Calculated properties

HSE06 with spin-orbit coupling predicts that Bi$_{2}$GeTe$_{4}$ in R$\bar{3}$m has a signed inversion gap at the HSE06 level (positive if normal, negative if inverted) of -0.30 eV.